Computed values

According to r2SCAN meta-GGA, La₆MgZn₅ (Immm, #71) has a mean atoms-in-molecules (AIM) basin volume for La of 26.8 Å3, a mean atoms-in-molecules (AIM) basin volume for Mg of 22.1 Å3 and a mean atoms-in-molecules (AIM) basin volume for Zn of 28.5 Å3.
At the r2SCAN meta-GGA level, CaMgPt₂Al₂ (P-3m1, #164) shows a mean atoms-in-molecules (AIM) basin volume for Ca of 14.1 Å3, a mean atoms-in-molecules (AIM) basin volume for Mg of 5.5 Å3, a mean atoms-in-molecules (AIM) basin volume for Pt of 37.2 Å3 and a mean atoms-in-molecules (AIM) basin volume for Al of 9.8 Å3.
At the r2SCAN meta-GGA level, NiAu₄Zn₂ (I4/mmm, #139) shows a mean atoms-in-molecules (AIM) basin volume for Ni of 11.4 Å3, a mean atoms-in-molecules (AIM) basin volume for Au of 20.0 Å3 and a mean atoms-in-molecules (AIM) basin volume for Zn of 11.7 Å3.
According to r2SCAN meta-GGA, ScZr₅C₆ (C2/m, #12) has a mean atoms-in-molecules (AIM) basin volume for Sc of 9.3 Å3, a mean atoms-in-molecules (AIM) basin volume for Zr of 11.5 Å3 and a mean atoms-in-molecules (AIM) basin volume for C of 14.9 Å3.
At the r2SCAN meta-GGA level, Y₃ScPd₁₂ (P4/mmm, #123) shows a mean atoms-in-molecules (AIM) basin volume for Y of 13.2 Å3, a mean atoms-in-molecules (AIM) basin volume for Sc of 10.0 Å3 and a mean atoms-in-molecules (AIM) basin volume for Pd of 18.3 Å3.
At the r2SCAN meta-GGA level, B2 TmCd shows a mean atoms-in-molecules (AIM) basin volume for Tm of 18.4 Å3 and a mean atoms-in-molecules (AIM) basin volume for Cd of 30.9 Å3.
According to r2SCAN meta-GGA, Rb₂Na₃IO₆ (C2/m, #12) has a mean atoms-in-molecules (AIM) basin volume for Rb of 23.3 Å3, a mean atoms-in-molecules (AIM) basin volume for Na of 9.0 Å3, a mean atoms-in-molecules (AIM) basin volume for I of 8.8 Å3 and a mean atoms-in-molecules (AIM) basin volume for O of 16.4 Å3.
According to r2SCAN meta-GGA, Ti₉GaAl₂ (P4/mmm, #123) has a mean atoms-in-molecules (AIM) basin volume for Ti of 14.4 Å3, a mean atoms-in-molecules (AIM) basin volume for Ga of 23.0 Å3 and a mean atoms-in-molecules (AIM) basin volume for Al of 22.3 Å3.
According to r2SCAN+rVV10, SrAl₂Br₈ (P2/c, #13) has a mean atoms-in-molecules (AIM) basin volume for Sr of 19.6 Å3, a mean atoms-in-molecules (AIM) basin volume for Al of 5.3 Å3 and a mean atoms-in-molecules (AIM) basin volume for Br of 39.9 Å3.
According to r2SCAN meta-GGA, Y₃Mg₃CuAgGa (P-6, #174) has a mean atoms-in-molecules (AIM) basin volume for Y of 18.3 Å3, a mean atoms-in-molecules (AIM) basin volume for Mg of 9.1 Å3, a mean atoms-in-molecules (AIM) basin volume for Cu of 41.8 Å3, a mean atoms-in-molecules (AIM) basin volume for Ag of 39.2 Å3 and a mean atoms-in-molecules (AIM) basin volume for Ga of 39.0 Å3.
At the r2SCAN meta-GGA level, Y₃RhCu₂ (P4/mmm, #123) shows a mean atoms-in-molecules (AIM) basin volume for Y of 15.9 Å3, a mean atoms-in-molecules (AIM) basin volume for Rh of 26.7 Å3 and a mean atoms-in-molecules (AIM) basin volume for Cu of 24.4 Å3.
At the r2SCAN meta-GGA level, Ti₈ZnSb₂ (C2/m, #12) shows a mean atoms-in-molecules (AIM) basin volume for Ti of 14.7 Å3, a mean atoms-in-molecules (AIM) basin volume for Zn of 21.3 Å3 and a mean atoms-in-molecules (AIM) basin volume for Sb of 29.1 Å3.
According to r2SCAN+rVV10, In3PaBr7 (Cm) has a mean atoms-in-molecules (AIM) basin volume for In of 31.5 Å3, a mean atoms-in-molecules (AIM) basin volume for Pa of 20.8 Å3 and a mean atoms-in-molecules (AIM) basin volume for Br of 37.8 Å3.
At the r2SCAN meta-GGA level, SrP2O6 (C2/c) shows a mean atoms-in-molecules (AIM) basin volume for Sr of 17.5 Å3, a mean atoms-in-molecules (AIM) basin volume for P of 2.9 Å3 and a mean atoms-in-molecules (AIM) basin volume for O of 16.7 Å3.
According to r2SCAN meta-GGA, Sr₂Au₄Zn₂Ga (I4/mmm, #139) has a mean atoms-in-molecules (AIM) basin volume for Sr of 18.2 Å3, a mean atoms-in-molecules (AIM) basin volume for Au of 27.8 Å3, a mean atoms-in-molecules (AIM) basin volume for Zn of 17.3 Å3 and a mean atoms-in-molecules (AIM) basin volume for Ga of 16.5 Å3.
At the r2SCAN meta-GGA level, Mg6AgIn2 (P-62m) shows a mean atoms-in-molecules (AIM) basin volume for Mg of 8.4 Å3, a mean atoms-in-molecules (AIM) basin volume for Ag of 47.6 Å3 and a mean atoms-in-molecules (AIM) basin volume for In of 48.2 Å3.
According to r2SCAN+U, KFeCl₂F (P4/mmm, #123) has a mean atoms-in-molecules (AIM) basin volume for K of 20.2 Å3, a mean atoms-in-molecules (AIM) basin volume for Fe of 10.6 Å3, a mean atoms-in-molecules (AIM) basin volume for Cl of 28.6 Å3 and a mean atoms-in-molecules (AIM) basin volume for F of 15.2 Å3.
According to r2SCAN meta-GGA, Zr₄Nb₃ (P2₁/m, #11) has a mean atoms-in-molecules (AIM) basin volume for Zr of 20.2 Å3 and a mean atoms-in-molecules (AIM) basin volume for Nb of 21.8 Å3.
According to r2SCAN+rVV10, Rb₂HfI₅Br (I4mm, #107) has a mean atoms-in-molecules (AIM) basin volume for Rb of 31.6 Å3, a mean atoms-in-molecules (AIM) basin volume for Hf of 13.6 Å3, a mean atoms-in-molecules (AIM) basin volume for I of 49.4 Å3 and a mean atoms-in-molecules (AIM) basin volume for Br of 41.2 Å3.
According to r2SCAN meta-GGA, Sc₃PtGa₃Ge₂ (P-62m, #189) has a mean atoms-in-molecules (AIM) basin volume for Sc of 11.7 Å3, a mean atoms-in-molecules (AIM) basin volume for Pt of 24.3 Å3, a mean atoms-in-molecules (AIM) basin volume for Ga of 16.1 Å3 and a mean atoms-in-molecules (AIM) basin volume for Ge of 24.7 Å3.
According to r2SCAN+rVV10, CsTe₄Se₂ (P1, #1) has a mean atoms-in-molecules (AIM) basin volume for Cs of 38.5 Å3, a mean atoms-in-molecules (AIM) basin volume for Te of 38.5 Å3 and a mean atoms-in-molecules (AIM) basin volume for Se of 34.9 Å3.
According to r2SCAN meta-GGA, U₃Pt₃Sb₄ (I-43d, #220) has a mean atoms-in-molecules (AIM) basin volume for U of 21.1 Å3, a mean atoms-in-molecules (AIM) basin volume for Pt of 23.0 Å3 and a mean atoms-in-molecules (AIM) basin volume for Sb of 25.4 Å3.
At the r2SCAN meta-GGA level, V₃Te (Pm-3n, #223) shows a mean atoms-in-molecules (AIM) basin volume for V of 11.8 Å3 and a mean atoms-in-molecules (AIM) basin volume for Te of 22.7 Å3.
According to r2SCAN meta-GGA, YRuRhGe₂ (I-4m2, #119) has a mean atoms-in-molecules (AIM) basin volume for Y of 15.5 Å3, a mean atoms-in-molecules (AIM) basin volume for Ru of 19.1 Å3, a mean atoms-in-molecules (AIM) basin volume for Rh of 19.0 Å3 and a mean atoms-in-molecules (AIM) basin volume for Ge of 16.9 Å3.
At the r2SCAN meta-GGA level, V₁₂CoGe₃ (Pmmm, #47) shows a mean atoms-in-molecules (AIM) basin volume for V of 11.5 Å3, a mean atoms-in-molecules (AIM) basin volume for Co of 16.0 Å3 and a mean atoms-in-molecules (AIM) basin volume for Ge of 18.1 Å3.
At the r2SCAN meta-GGA level, CsSO₃F (P2₁/c, #14) shows a mean atoms-in-molecules (AIM) basin volume for Cs of 35.6 Å3, a mean atoms-in-molecules (AIM) basin volume for S of 3.9 Å3, a mean atoms-in-molecules (AIM) basin volume for O of 18.5 Å3 and a mean atoms-in-molecules (AIM) basin volume for F of 16.3 Å3.
At the r2SCAN meta-GGA level, Sr₅Si₃ (I4/mcm, #140) shows a mean atoms-in-molecules (AIM) basin volume for Sr of 23.4 Å3 and a mean atoms-in-molecules (AIM) basin volume for Si of 47.2 Å3.
At the r2SCAN meta-GGA level, La₄MgAl (C2/m, #12) shows a mean atoms-in-molecules (AIM) basin volume for La of 32.9 Å3, a mean atoms-in-molecules (AIM) basin volume for Mg of 28.6 Å3 and a mean atoms-in-molecules (AIM) basin volume for Al of 34.9 Å3.
At the r2SCAN meta-GGA level, Ho₅Os₄Ge₁₀ (P4/mbm, #127) shows a mean atoms-in-molecules (AIM) basin volume for Ho of 16.1 Å3, a mean atoms-in-molecules (AIM) basin volume for Os of 22.2 Å3 and a mean atoms-in-molecules (AIM) basin volume for Ge of 19.3 Å3.
According to r2SCAN meta-GGA, η-carbide-type Zr₄Pt₂O has a mean atoms-in-molecules (AIM) basin volume for Zr of 14.3 Å3, a mean atoms-in-molecules (AIM) basin volume for Pt of 27.3 Å3 and a mean atoms-in-molecules (AIM) basin volume for O of 11.1 Å3.
At the r2SCAN meta-GGA level, NiPdPtAu (P4mm, #99) shows a mean atoms-in-molecules (AIM) basin volume for Ni of 10.0 Å3, a mean atoms-in-molecules (AIM) basin volume for Pd of 15.2 Å3, a mean atoms-in-molecules (AIM) basin volume for Pt of 16.6 Å3 and a mean atoms-in-molecules (AIM) basin volume for Au of 16.9 Å3.
According to r2SCAN meta-GGA, Li₂PbTa₂O₇ (I4/mmm, #139) has a mean atoms-in-molecules (AIM) basin volume for Li of 3.2 Å3, a mean atoms-in-molecules (AIM) basin volume for Pb of 18.7 Å3, a mean atoms-in-molecules (AIM) basin volume for Ta of 8.9 Å3 and a mean atoms-in-molecules (AIM) basin volume for O of 14.2 Å3.